Ge5C [P21] (+1.5% uniaxial strain along [010]) was studied in AM05, where its N(E) within ~0.4 eV of E_F equals 0.259 states/eV per atom.

Within r2SCAN+rVV10, ScInSe3 [Cmc21] is found to have a monolayer EA of 5.36 eV, a monolayer thickness t (top to bottom atomic plane) of 6.38 angstrom, a layer-to-layer distance in the crystal of 9.60 angstrom and a minimum interatomic separation between neighbouring layers of 3.82 angstrom.

CdI2-type hafnium(IV) telluride was studied in HSE06 + SOC, where its undoped Seebeck coefficient at 300 K equals -23 μV/K, its undoped Seebeck coefficient at 600 K equals -36 μV/K and its undoped Seebeck coefficient at 900 K equals -41 μV/K.

Within TM, Mg4Ta2Pd3Pt3 intermetallic [Pmma] (2 + 2 superlattice) (remark: doubtful: it includes the strain energy of another functional's geometry) is found to have an E_form of -0.60 eV per atom.

the Ge(110)/CaTiO3(001) heterojunction was studied in r2SCAN+rVV10 with HSE06 band edges, where its VBM of Ge relative to CaTiO3 equals 3.91 eV and its CBM of Ge relative to CaTiO3 equals 0.65 eV.

Within HSE06, Bi2Sb4O8BrCl [I4/mmm] is found to have a calculated direct band gap of 2.589 eV and a hole eff. mass (directional harmonic avg.) of 0.727 mₑ.

barium palladium copper phosphide (Ba2Pd6CuP) [R-3m] was studied in r2SCAN, where its magnitude of e²qQ/h at the Cu site equals 35.3 MHz, its position of the highest-frequency peak in the copper NQR spectrum equals 17.7 MHz, its electric field gradient V_zz at P equals -4.33 ×10²¹ V/m² and its asymmetry parameter of the electric field gradient at P equals 0.00.

Within HSE06, alpha-Y2Si2O7 [P-1] is found to have a calculated minimum direct band gap of 6.68 eV and a calculated energy gap including spin-orbit interaction of 6.54 eV.

lithium ruthenium fluoride (LiRuF6) [P312] (+2.4% biaxial strain in the (0001) plane) was studied in r2SCAN (remark: without LO-TO splitting), where its highest-frequency Γ mode without LO–TO splitting equals 650 cm^-1.

K3PdH5 [P4/mbm] was studied in HSE06, where its electronic part of the relative permittivity (ε_el) equals 2.94, its refr. index equals 1.71, its birefringence δ equals 0.046, its normal-incidence reflectivity from ε_∞ equals 0.069 and its electronic dipole polarizability equals 14.6 Å³ per formula unit.

Within r2SCAN, CuInMo2O8 [C2/c] is found to have a copper phonon band centre of 135 cm^-1, an indium phonon band centre of 161 cm^-1, a molybdenum phonon band centre of 268 cm^-1 and an oxygen phonon band centre of 444 cm^-1.

Within r2SCAN+rVV10, lithium uranium telluride (Li3UTe4) [P2/c] is found to have a U 6d PDOS per atom integrated over occupied states of 2.7, a U 5f PDOS per atom integrated over occupied states of 2.9, a centre of gravity of the occupied U 5f states with respect to the top of the valence band of -0.85 eV, a Te 5s PDOS per atom integrated over occupied states of 1.7, a centre of gravity of the occupied Te 5s states with respect to the top of the valence band of -10.19 eV and a Te 5p PDOS per atom integrated over occupied states of 4.6.

Within r2SCAN, yttrium nickel gallium silicide (Y2Ni4Ga3Si) [P-4m2] (remark: metallic, and in good metals electrons carry most of the heat) is found to have a Pugh's ratio B/G of 2.79, a v_l of 5.23 km s⁻¹, a shear sound velocity of 2.57 km s⁻¹, a mean sound velocity v_m of 2.89 km s⁻¹, a Debye temperature of 344 K and a κ_min of 0.92 W/(m·K).

Within DD-RSH-CAM, Li on Sr's site in Sr3Al2As4 [C2/c] (site 4e at 0 0.1 0.25) is found to have a (1−/1+) defect level above the top of the valence band of 0.24 eV and a (1−/1+) defect level below the bottom of the conduction band of 1.67 eV.

Hf2FeCd intermetallic [P4/mmm] was studied in PET-OMat-S (machine-learned potential), where its single-crystal elastic constant C44 equals 33.71 GPa, its Poisson's ratio (Voigt–Reuss–Hill average) equals 0.383, its isotropic aggregate V_P equals 3.449 km s⁻¹, its shear sound speed (polycrystalline) equals 1.504 km s⁻¹ and its θ_D from the mean sound velocity equals 191.0 K.

Mn on Ca's site in CaCrO4 [I41/amd] was studied in r2SCAN with HSE06 band edges, where its zero-phonon line for electron capture in charge state +1 equals 1.86 eV, its relaxation energy for electron capture in charge state +1 equals 1.11 eV, its mean energy of the phonons coupled to electron capture by a center of charge +1 equals 48 meV, its classical ΔE_b for nonradiative electron capture at charge +1 equals 0.13 eV, its photoluminescence peak energy for radiative recombination of a conduction-band electron with the defect in charge state +1 equals 0.75 eV and its spectral width of the emission at T = 300 K (e⁻ capture, initial q = +1) equals 0.64 eV.

A (0 0 1)-oriented surface of bismuth titanium oxide (Bi5Ti2O12) [C2/m] (top layer Bi, then 2 O, Bi and 2 O and, on the other side, top layer BiO2, then 2 O) was studied in r2SCAN, where its average surface energy equals 0.30 J m-2 and its isotropic part of the mean tensile surface stress equals 0.9 N/m.

Within r2SCAN, Sr5Pt2Au [I4/mcm] is found to have a bulk modulus of 36 GPa.

potassium rubidium magnesium phosphide (K3RbMgP2) [R3m] was studied in PET-MAD-S 1.6 (machine-learned potential), where its lowest ω_opt(Γ) (< 0 if imaginary) equals 45.52 cm^-1.

Within r2SCAN, Ta3C2P [P63/mmc] is found to have an unscreened intraband plasma energy of 4.10 eV, a smallest principal value of unscreened ħω_p of 3.57 eV, an energy of the lowest plasmon mode of 22.64 eV, a −ε′/ε″ (633 nm) of 0.29, a solar absorptance of an opaque sample of 35 % and a luminous transmittance T_lum for a 10 nm thin film of 17 %.

Within r2SCAN, ZrPd6Au intermetallic [P4/mmm] is found to have an interband ε_2 at 3 eV of 17 and an interband ε_2 at 5 eV of 6.2.

Within GW (G0W0@r2SCAN), CaVO2 [R-3m] is found to have a calculated band-gap energy of 2.87 eV.

Within r2SCAN+rVV10, Au2BiSb [R-3m] is found to have a plasma frequency of 8.60 eV, a Fermi velocity v_F (rms) of 12.0 ×10⁵ m/s, a ρ·λ of 8.38 ×10⁻¹⁶ Ω m², a lowest plasma frequency ω_p of 8.23 eV, a largest principal plasma frequency of 8.78 eV and a resistivity scaling figure of merit ρλ for the best axis of 8.18 ×10⁻¹⁶ Ω m².

Within r2SCAN, sodium yttrium protactinium sulfide (Na3Y3PaS8) [R-3m] is found to have a convex hull distance ΔE_hull of 20 meV/atom, an E_coh of 5.12 eV per atom, a density of 3.71 g/cc and a spin-orbit-corrected formation energy per atom of -2.080 eV per atom.